We ran r²SCAN on Cu_i in rutile SnO2 and found that its effective volume of one added copper atom is 16.0 Å3 and its Cu-induced change in net cell magnetic moment (one atom added) is 0.00 μB.